Task: estimate the DFT (PBEsol) result for Bi on the Te site in CdCu2GeSe3Te (space group Cm) (site fraction 1/4) (remark: doubtful).
Answer: M_tot per cell 0.220 Bohr magnetons and maximum site-projected spin moment 0.032 Bohr magnetons

Task: estimate the r2SCAN meta-GGA result for AlCa2Si (space group Amm2).
Answer: (ρλ)_max (worst transport axis) 87.6 ×10⁻¹⁶ Ω m²

Task: estimate the r2SCAN meta-GGA result for B on C's site next to a vacancy of Si in 4H-SiC (space group P63mc) (remark: B_C–v_Si(0) can rearrange into a lower defect; B_C–v_Si(-1) can rearrange into a lower defect; B_C–v_Si can rearrange into a lower defect).
Answer: acceptor level (0/−) above Ev 0.70 eV

Q: What does r2SCAN + spin-orbit coupling give for YK2SbTe4 (space group P2/m)?
A: The hole-band spin splitting is 0.00 meV, the spin-splitting coefficient αVB is 0.00 eV Å, the conduction band spin-splitting energy is 0.00 meV and the conduction-band spin-splitting coefficient α is 0.00 eV Å.

Task: estimate the r2SCAN meta-GGA result for Fe3Ni2Ir4 (space group C2/m).
Answer: formation energy per atom -0.04 eV atom⁻¹

Task: estimate the HSE06 hybrid DFT result for O 1s core-level photoemission in SnHfO4 (space group I-4m2).
Answer: binding energy with respect to the top of the valence band 526.43 eV

Q: What does r2SCAN+rVV10 shifted to the HSE06 gap give for C13H17FO3S (space group P2_1)?
A: The refractive index n for 589 nm light polarised nearly normal to the b–c plane is 1.60, the refractive index nb at 589 nm is 1.71 and the n(589 nm) at 3° from c is 1.77.

Q: What does r2SCAN+U give for WCrIn2O8 (space group Cmmm)?
A: The K/μ is 2.38, the P-wave velocity VP is 6.59 km s⁻¹, the transverse wave speed cT is 3.42 km s⁻¹, the average sound velocity is 3.82 km s⁻¹, the Debye temperature (ΘD) is 501 K and the glass limit of κ_lat is 1.4 W/(m·K).